DFT results

Task: estimate the r2SCAN result for ZnPtPuO<sub>6</sub> (space group No. 163).
Answer: largest spin moment within a sphere 2.20 μB